We ran optB86b-vdW on HfTaSe (hafnium tantalum selenide) (P4/nmm, No. 129) and found that its unit-cell volume (Z = 2) is 118.1 Å³ and its volume per atom is 19.69 Å³.

We ran r2SCAN on Sr2LaNbO6 (Fm-3m) and found that its unit-cell volume (40 atoms) is 637.4 Å³.

We ran r2SCAN on MgSnSiO$_5$ (Amm2, No. 38) and found that its unit-cell volume (Z = 4) is 355.4 Å³.

When K$_4$SbP$_2$ (Cmcm, No. 63) is calculated with PET-MAD-S 1.6 (machine-learned potential), the unit-cell volume (28 atoms) is 923.7 Å³ and the volume per atom is 32.99 Å³.

When HoPt3 (Pm-3m) is calculated with SCAN, the unit-cell volume (Z = 1) is 66.00 Å³.

We ran r2SCAN+SOC on Zr4Ge2CN (P-3m1) and found that its unit-cell volume is 129.6 Å³ and its number of atoms in the cell is 8.

We ran rev-vdW-DF2 on SnO (tin oxide) (Cmc2$_1$, No. 36) and found that its unit-cell volume is 287.5 Å³, its number of formula units Z is 8 and its volume per atom is 17.97 Å³.

When Ge$_2$SiC (P-4m2, No. 115) is calculated with LDA, the unit-cell volume (4 atoms) is 64.08 Å³.